Computed values

| Formula | Symmetry | System | Method | Result |
|---|---|---|---|---|
| LaIClF | R3m | - | r²SCAN+rVV10 shifted to the HSE06 gap | refractive index at long wavelengths 1.95; electronic permittivity 3.80; refractive index at 589 nm 2.00; birefringence at long wavelengths 0.001; birefringence at 589 nm 0.000; Abbe number 25 |
| Cu2CdSiS4 | Pmn21 | - | GW (G0W0@r²SCAN) | quasiparticle weight at valence top 0.72; quasiparticle weight at conduction bottom 0.80 |
| RbK₂Cu₃P₂ | R-3m | +0.75% uniaxial deformation along [11-20] | DFT (PBEsol) | hole mass (harmonic mean over directions) 0.750 m_e; energy relative to the unstrained cell 0.127 meV/atom; uniaxial stress, positive in tension 0.235 GPa |
| HfWMn4 | F-43m | - | r2SCAN meta-GGA | shear modulus 89.7 GPa; Young's modulus 213 GPa; Poisson ratio 0.19; density 11 g/cm³; hydrostatic bulk modulus 115 GPa; universal anisotropy index 0.02 |